* SiGe5N8 [Pm]: PBEsol unit-cell volume (14 atoms) 170.9 Å³, volume per atom 12.20 Å³
* NiMn3Te4 [C2/m]: LDA unit-cell volume 288.6 Å³, number of atoms in the cell 16, volume per atom 18.04 Å³
* Zr14N15 [P-3m1]: r²SCAN unit-cell volume 352.6 Å³, number of formula units Z 1
* ordered Zr0.5Ti0.5S2 [P-4m2, no. 115]: LDA unit-cell volume (6 atoms) 111.1 Å³, volume per atom 18.52 Å³
* HoPSe4 [P-1, no. 2]: r2SCAN+rVV10 unit-cell volume (Z = 2) 319.9 Å³, volume per atom 26.66 Å³
* MgZn3Se4 [I-42m]: r2SCANh unit-cell volume 377.3 Å³, number of formula units Z 2
* Ba12Hf6O36TiZr5 [P-3m1, no. 164]: r²SCAN unit-cell volume 871.8 Å³, number of formula units Z 1
* GeLiP [P63mc, no. 186]: r²SCAN unit-cell volume 112.0 Å³, number of atoms in the cell 6
* Nb5AlC2 [P-6m2]: PET-OMAD-S (machine-learned potential) unit-cell volume (8 atoms) 117.3 Å³, volume per atom 14.66 Å³
* F4H2Mg [Fddd, no. 70]: r²SCAN unit-cell volume 462.0 Å³, number of atoms in the cell 56
* AgAlF6Tl2 [Fm-3m, no. 225]: r²SCAN unit-cell volume 611.2 Å³, number of formula units Z 4
* YLuH2O2S2 [Pm]: MACE-MPA-0 (machine-learned potential) unit-cell volume (Z = 1) 122.4 Å³, volume per atom 15.30 Å³
* As2TbY [P4/mmm, no. 123]: r2SCAN+rVV10 unit-cell volume (4 atoms) 98.00 Å³
* As4Mo2TaW [Pmm2, no. 25]: PBE unit-cell volume (8 atoms) 133.8 Å³
* S4SnTi [Pc, no. 7]: SevenNet-l3i5 (machine-learned potential) unit-cell volume (Z = 2) 237.8 Å³
* Cu2CdSiTeS3 [Pmn21]: r²SCAN unit-cell volume (Z = 2) 337.0 Å³, volume per atom 21.06 Å³
* HgMgO2 [R-3m, no. 166]: r2SCAN+rVV10 unit-cell volume (hexagonal axes) 157.7 Å³, number of formula units Z 3
* Cd2MnO3 [P-3m1, no. 164]: PET-OMat-S (machine-learned potential) unit-cell volume (6 atoms) 77.55 Å³, volume per atom 12.93 Å³
* Co6TiSiGe5 [P6mm]: LDA unit-cell volume 155.8 Å³, number of atoms in the cell 13
* Sc2Ni2Se7 [Fd-3m]: PBEsol unit-cell volume (Z = 8) 1747 Å³
* SrMgCo(PO4)2 [P-1]: r2SCAN+U unit-cell volume 306.3 Å³, number of atoms in the cell 26, volume per atom 11.78 Å³
* TaTiMoAl8Ni [P3m1]: EAM (force field) (remark: doubtful: it relaxed to a cell whose proportions differ from the given one's by over 8%) unit-cell volume (Z = 1) 196.6 Å³
* FrMgAlF6 [Imma]: r²SCAN unit-cell volume 515.5 Å³, number of formula units Z 4, volume per atom 14.32 Å³
* B4Fe4La [P42/n, no. 86]: PBE unit-cell volume 192.2 Å³, number of atoms in the cell 18
* Sc2TaNbGe2 [P-4m2]: HSE06 unit-cell volume (6 atoms) 113.6 Å³
* CuInMn2Te4 [I-42m, no. 121]: r2SCAN+rVV10 unit-cell volume (16 atoms) 483.6 Å³
* CInZr2 MAX phase [P63/mmc, no. 194]: r²SCAN unit-cell volume (Z = 2) 147.3 Å³
* Br2Rb [C2/m, no. 12]: PET-MAD-S 1.6 (machine-learned potential) unit-cell volume 483.6 Å³, number of formula units Z 4
* tetragonal BaO4W: B3LYP unit-cell volume (24 atoms) 421.0 Å³
* Co2FeSi [Fm-3m, no. 225]: LDA unit-cell volume (16 atoms) 166.0 Å³, volume per atom 10.38 Å³
* ordered In0.75Ga0.25As [P-43m, no. 215]: PBE unit-cell volume 224.6 Å³, number of atoms in the cell 8
* Ga3O3(BO3) [P63/m]: r²SCAN unit-cell volume 202.0 Å³, number of atoms in the cell 20